{"formula": "BaLaZn2Ge2", "sg": "P-3m1", "xc": "DFT-r2SCAN", "energy above hull (E_hull) [meV atom⁻¹]": 5, "cohesive energy [eV atom⁻¹]": 3.47, "N(E_F) [per eV per atom]": 0.53, "Sommerfeld parameter γ from the bare DOS at E_F [mJ/(mol K²)]": 7.50, "volumetric mass density [g/cm^3]": 6.04}
{"formula": "Co9MnTi2", "sg": "R3m, No. 160", "xc": "DFT-r2SCAN", "energy above hull (E_hull) [meV atom⁻¹]": 152, "cohesive energy [eV atom⁻¹]": 4.64, "N(E_F) [per eV per atom]": 0.64, "Sommerfeld parameter γ from the bare DOS at E_F [mJ/(mol K²)]": 18.0, "volumetric mass density [g/cm^3]": 8.06}
{"formula": "GeMg2PtSr", "sg": "I4mm, No. 107", "xc": "DFT-r2SCAN", "energy above hull (E_hull) [meV atom⁻¹]": 50, "cohesive energy [eV atom⁻¹]": 3.66, "N(E_F) [per eV per atom]": 0.38, "Sommerfeld parameter γ from the bare DOS at E_F [mJ/(mol K²)]": 4.50, "volumetric mass density [g/cm^3]": 5.97, "formation enthalpy with spin-orbit coupling [eV atom⁻¹]": -0.687}
{"formula": "IrNV2", "sg": "R3m, No. 160", "xc": "DFT-r2SCAN", "energy above hull (E_hull) [meV atom⁻¹]": 55, "cohesive energy [eV atom⁻¹]": 6.24, "N(E_F) [per eV per atom]": 0.73, "Sommerfeld parameter γ from the bare DOS at E_F [mJ/(mol K²)]": 6.84, "volumetric mass density [g/cm^3]": 11.45, "formation enthalpy with spin-orbit coupling [eV atom⁻¹]": -0.927}
{"formula": "Al4Ir5Ta", "sg": "P4/mmm, No. 123", "xc": "DFT-r2SCAN", "energy above hull (E_hull) [meV atom⁻¹]": 0.0, "cohesive energy [eV atom⁻¹]": 6.79, "N(E_F) [per eV per atom]": 0.17, "Sommerfeld parameter γ from the bare DOS at E_F [mJ/(mol K²)]": 4.1, "volumetric mass density [g/cm^3]": 14.97, "formation enthalpy with spin-orbit coupling [eV atom⁻¹]": -0.971}
{"formula": "Nd3Cu4Ge4", "sg": "Immm", "xc": "DFT-r2SCAN", "energy above hull (E_hull) [meV atom⁻¹]": 15, "N(E_F) [per eV per atom]": 0.21, "Sommerfeld parameter γ from the bare DOS at E_F [mJ/(mol K²)]": 5.5, "volumetric mass density [g/cm^3]": 7.86}
{"formula": "Ag2GaSn", "sg": "P21/m, No. 11", "xc": "DFT-r2SCAN", "energy above hull (E_hull) [meV atom⁻¹]": 95, "cohesive energy [eV atom⁻¹]": 2.87, "N(E_F) [per eV per atom]": 0.30, "Sommerfeld parameter γ from the bare DOS at E_F [mJ/(mol K²)]": 2.84, "volumetric mass density [g/cm^3]": 8.28, "formation enthalpy with spin-orbit coupling [eV atom⁻¹]": 0.086}
{"formula": "Ba2Ga3Pt4Sc", "sg": "P-4m2, No. 115", "xc": "DFT-r2SCAN", "energy above hull (E_hull) [meV atom⁻¹]": 79, "cohesive energy [eV atom⁻¹]": 4.86, "N(E_F) [per eV per atom]": 0.58, "Sommerfeld parameter γ from the bare DOS at E_F [mJ/(mol K²)]": 13.6, "volumetric mass density [g/cm^3]": 10.05, "formation enthalpy with spin-orbit coupling [eV atom⁻¹]": -0.895}
{"formula": "GeMg2Pt", "sg": "P63/mmc, No. 194", "xc": "DFT-r2SCAN", "energy above hull (E_hull) [meV atom⁻¹]": 11, "cohesive energy [eV atom⁻¹]": 3.85, "N(E_F) [per eV per atom]": 0.18, "Sommerfeld parameter γ from the bare DOS at E_F [mJ/(mol K²)]": 1.68, "volumetric mass density [g/cm^3]": 7.46, "formation enthalpy with spin-orbit coupling [eV atom⁻¹]": -0.600}
{"formula": "AgMg2Se4Sn", "sg": "I-42m, No. 121", "xc": "r2SCAN+rVV10", "energy above hull (E_hull) [meV atom⁻¹]": 132, "cohesive energy [eV atom⁻¹]": 3.42, "N(E_F) [per eV per atom]": 0.31, "Sommerfeld parameter γ from the bare DOS at E_F [mJ/(mol K²)]": 5.84, "volumetric mass density [g/cm^3]": 4.41, "formation enthalpy with spin-orbit coupling [eV atom⁻¹]": -0.780}
{"formula": "V4W5Mo", "sg": "C2/m", "xc": "DFT-r2SCAN", "energy above hull (E_hull) [meV atom⁻¹]": 18, "cohesive energy [eV atom⁻¹]": 6.50, "N(E_F) [per eV per atom]": 0.63, "Sommerfeld parameter γ from the bare DOS at E_F [mJ/(mol K²)]": 14.8, "volumetric mass density [g/cm^3]": 13.66, "formation enthalpy with spin-orbit coupling [eV atom⁻¹]": -0.074}
{"formula": "Al2Hf2Zn", "sg": "C2/m, No. 12", "xc": "DFT-r2SCAN", "energy above hull (E_hull) [meV atom⁻¹]": 71, "cohesive energy [eV atom⁻¹]": 4.66, "N(E_F) [per eV per atom]": 0.51, "Sommerfeld parameter γ from the bare DOS at E_F [mJ/(mol K²)]": 6.00, "volumetric mass density [g/cm^3]": 8.85, "formation enthalpy with spin-orbit coupling [eV atom⁻¹]": -0.383}
{"formula": "SrAuO2", "sg": "Pmma", "xc": "DFT-r2SCAN", "energy above hull (E_hull) [meV atom⁻¹]": 130, "cohesive energy [eV atom⁻¹]": 4.33, "N(E_F) [per eV per atom]": 0.12, "Sommerfeld parameter γ from the bare DOS at E_F [mJ/(mol K²)]": 1.16, "volumetric mass density [g/cm^3]": 8.48, "formation enthalpy with spin-orbit coupling [eV atom⁻¹]": -1.613}
{"formula": "L21 Co2FeGe", "xc": "DFT-r2SCAN", "energy above hull (E_hull) [meV atom⁻¹]": 0.0, "cohesive energy [eV atom⁻¹]": 4.70, "N(E_F) [per eV per atom]": 0.15, "Sommerfeld parameter γ from the bare DOS at E_F [mJ/(mol K²)]": 1.44, "volumetric mass density [g/cm^3]": 8.82}
{"formula": "NiSr4", "sg": "Pm-3m, No. 221", "xc": "DFT-r2SCAN", "energy above hull (E_hull) [meV atom⁻¹]": 62, "cohesive energy [eV atom⁻¹]": 2.32, "N(E_F) [per eV per atom]": 0.69, "Sommerfeld parameter γ from the bare DOS at E_F [mJ/(mol K²)]": 8.10, "volumetric mass density [g/cm^3]": 3.12}
{"formula": "Co4GeMn3", "sg": "I4/mmm, No. 139", "xc": "DFT-r2SCAN", "energy above hull (E_hull) [meV atom⁻¹]": 37, "cohesive energy [eV atom⁻¹]": 4.25, "N(E_F) [per eV per atom]": 0.63, "Sommerfeld parameter γ from the bare DOS at E_F [mJ/(mol K²)]": 11.84, "volumetric mass density [g/cm^3]": 8.55}
{"formula": "Mo4Zn5", "sg": "I4/mmm", "xc": "DFT-r2SCAN", "energy above hull (E_hull) [meV atom⁻¹]": 99, "cohesive energy [eV atom⁻¹]": 3.28, "N(E_F) [per eV per atom]": 0.26, "Sommerfeld parameter γ from the bare DOS at E_F [mJ/(mol K²)]": 5.49, "volumetric mass density [g/cm^3]": 8.96}
{"formula": "CoRhSn4", "sg": "I4/mcm, No. 140", "xc": "DFT-r2SCAN", "energy above hull (E_hull) [meV atom⁻¹]": 117, "cohesive energy [eV atom⁻¹]": 3.95, "N(E_F) [per eV per atom]": 0.36, "Sommerfeld parameter γ from the bare DOS at E_F [mJ/(mol K²)]": 5.10, "volumetric mass density [g/cm^3]": 8.92, "formation enthalpy with spin-orbit coupling [eV atom⁻¹]": -0.082}
{"formula": "Mg2Pd4YZn", "sg": "R-3m, No. 166", "xc": "DFT-r2SCAN", "energy above hull (E_hull) [meV atom⁻¹]": 73, "cohesive energy [eV atom⁻¹]": 3.87, "N(E_F) [per eV per atom]": 0.42, "Sommerfeld parameter γ from the bare DOS at E_F [mJ/(mol K²)]": 8.00, "volumetric mass density [g/cm^3]": 7.73}
{"formula": "La6Pt4Sn", "sg": "Cmcm", "xc": "DFT-r2SCAN", "energy above hull (E_hull) [meV atom⁻¹]": 44, "cohesive energy [eV atom⁻¹]": 5.60, "N(E_F) [per eV per atom]": 0.59, "Sommerfeld parameter γ from the bare DOS at E_F [mJ/(mol K²)]": 15.2, "volumetric mass density [g/cm^3]": 8.73, "formation enthalpy with spin-orbit coupling [eV atom⁻¹]": -1.065}
{"formula": "Al3PtSc3Sn2", "sg": "P-62m, No. 189", "xc": "DFT-r2SCAN", "energy above hull (E_hull) [meV atom⁻¹]": 27, "cohesive energy [eV atom⁻¹]": 4.69, "N(E_F) [per eV per atom]": 0.53, "Sommerfeld parameter γ from the bare DOS at E_F [mJ/(mol K²)]": 11.25, "volumetric mass density [g/cm^3]": 6.11, "formation enthalpy with spin-orbit coupling [eV atom⁻¹]": -0.790}
{"formula": "Ge2Nb3SiTi3", "sg": "P-62m, No. 189", "xc": "DFT-r2SCAN", "energy above hull (E_hull) [meV atom⁻¹]": 6, "cohesive energy [eV atom⁻¹]": 5.75, "N(E_F) [per eV per atom]": 0.53, "Sommerfeld parameter γ from the bare DOS at E_F [mJ/(mol K²)]": 11.34, "volumetric mass density [g/cm^3]": 6.77}
{"formula": "RhTi4Zr", "sg": "C2/m, No. 12", "xc": "DFT-r2SCAN", "energy above hull (E_hull) [meV atom⁻¹]": 67, "cohesive energy [eV atom⁻¹]": 5.26, "N(E_F) [per eV per atom]": 0.86, "Sommerfeld parameter γ from the bare DOS at E_F [mJ/(mol K²)]": 12.18, "volumetric mass density [g/cm^3]": 6.17}
{"formula": "Ba2Ga2Sn2Sr", "sg": "Immm, No. 71", "xc": "DFT-r2SCAN", "energy above hull (E_hull) [meV atom⁻¹]": 26, "cohesive energy [eV atom⁻¹]": 3.30, "N(E_F) [per eV per atom]": 0.29, "Sommerfeld parameter γ from the bare DOS at E_F [mJ/(mol K²)]": 4.69, "volumetric mass density [g/cm^3]": 5.19, "formation enthalpy with spin-orbit coupling [eV atom⁻¹]": -0.717}